lutetium scandium oxide (LuScO3) (P63cm) | r²SCAN (remark: signs depend on the cell's orientation) | second-harmonic generation coefficient d33: 1.10 pm/V | second-harmonic generation coefficient d31: -0.46 pm/V
I-42d CuGaSe2(110) on F-43m GaAs(110) | r2SCAN+rVV10 with HSE06 band edges | valence band offset of CuGaSe2 with respect to GaAs: -0.309 eV | conduction band offset of CuGaSe2 with respect to GaAs: -0.251 eV
γ-Nb4N3 (I4/mmm), at 300 K | r²SCAN | median phonon mean free path for heat conduction: 36 nm | median heat-carrier speed: 2.4 km s⁻¹ | thermal-conductivity-weighted median phonon lifetime: 16 ps
YZr3Ru4 (R-3m) | r²SCAN | plasma frequency ωp: 5.03 eV | √⟨v_F²⟩: 8.06 ×10⁵ m/s | product of electrical resistivity ρ and carrier mean free path λ: 16.4 ×10⁻¹⁶ Ω m² | minimum plasma frequency: 5.02 eV | max. plasma freq.: 5.04 eV | electrical resistivity times electron mean free path (ρ·λ) for transport along the best axis: 16.4 ×10⁻¹⁶ Ω m²
yttrium hafnium tantalum nitride (Y3Hf3TaN8) (R-3m) | r²SCAN (remark: metallic, and in good metals electrons carry most of the heat) | bulk-to-shear modulus ratio: 1.38 | longitudinal sound velocity vL: 6.69 km s⁻¹ | vt: 4.07 km s⁻¹ | average sound speed v_avg: 4.49 km s⁻¹ | Debye temp.: 565 K | minimum lattice thermal conductivity: 1.5 W/m·K
Ca2Cu3Ga (P63/mmc) | r²SCAN | reflectivity (450 nm): 54 % | reflectivity (550 nm): 64 % | reflectivity (633 nm): 55 % | reflectivity (650 nm): 54 %
lithium yttrium molybdenum oxide (LiYMo2O8) (P-1), conduction electrons | HSE06 + SOC (remark: The electrons are so heavy that they may hop rather than move in bands, which the calculation assumes) | maximum PF/τ at 300 K: 4.5 ×10¹⁰ W/(m K² s) | maximum PF/τ at 600 K: 5.5 ×10¹⁰ W/(m K² s) | maximum PF/τ at 900 K: 5.6 ×10¹⁰ W/(m K² s)
Cu2CdSnSe2S2 (C2), p-type conduction | r2SCAN + SOC (remark: The undoped crystal's own electrons and holes change the coefficient by 10 μV/K or more up to 10¹⁹ per cm³ at 300 K, up to 10²⁰ at 600 K and up to 10²⁰ at 900 K, and the second set's often at heavier doping and lower temperature too. Those values, of which some even have their sign reversed, hang on the gap, and on giving electrons and holes the same relaxation time. r2SCAN usually makes a gap too narrow. HSE06 gives these bands a gap of 0.83 eV) | maximum PF/τ at 300 K: 16 ×10¹⁰ W/(m K² s) | maximum PF/τ at 600 K: 42 ×10¹⁰ W/(m K² s) | maximum PF/τ at 900 K: 66 ×10¹⁰ W/(m K² s)